DFT results

We ran r2SCAN+rVV10 on RbAgHfTeSeS [P2_1/m] and found that its volume per atom is 26.8 A^3/atom.

When a W vacancy in yttrium tungsten nitride YWN3 [C2/c] is calculated with r2SCAN with HSE06 band edges (remark: further charges may be stable), the number of unpaired electrons in the +3 charge state is 1, the number of unpaired electrons in the +2 charge state is 0.00, the number of unpaired electrons in the 0 charge state is 0.00, the number of unpaired electrons in the -1 charge state is 1, the number of unpaired electrons in the -2 charge state is 2 and the number of unpaired electrons in the -3 charge state is 1.

When Ti4SnSbN2 [P-6m2] is calculated with r²SCAN, the elastic constant C11 is 227 GPa, the elastic constant C12 is 139 GPa, the elastic constant C13 is 92.0 GPa, the elastic constant C33 is 253 GPa and the elastic constant C44 is 88.9 GPa.

We ran r2SCAN+U on the manganese chromium molybdenum oxide MnCr2MoO8 [Cmmm] and found that its formation energy per atom is -2.06 eV per atom.

When the Ba-Sn-Bi compound BaSnBi [Immm] is calculated with r2SCAN+rVV10, the number of electrons in occupied 6s states per Bi atom is 1.8, the centroid of the occupied Bi 6s PDOS (EF = 0) is -11.03 eV, the number of electrons in occupied 6p states per Bi atom is 3.7 and the centroid of the occupied Bi 6p PDOS (EF = 0) is -2.60 eV.

We ran GGA-PBEsol on stibivanite-2M (Sb2VO5) (spins ferromagnetic) and found that its formation energy per atom is -1.73 eV per atom.

When the vacancy–vacancy complex (V_As–V_B) in c-boron arsenide is calculated with HSE06 (remark: v_As–v_B can rearrange into a lower defect; v_As(+1) can rearrange into a lower defect), the binding energy Eb (energy released on pairing) for V_As^+1 + V_B^0 ⇌ (V_As–V_B)^+1 is 1.88 eV and the binding energy Eb (energy released on pairing) for V_As^+1 + V_B^-1 ⇌ (V_As–V_B)^0 is 2.48 eV.

We ran r²SCAN on the magnesium nickel iridium boride Mg3Ni2Ir3B [P-62m] and found that its logarithmic volume derivative of the magnetic moment is 2.14 and its bulk modulus (K) is 176 GPa.